MACE-MPA-0 (machine-learned potential) predicts that the Cr-Ga compound CrGa4 (Im-3m) has an enthalpy of formation of -0.09 eV/atom.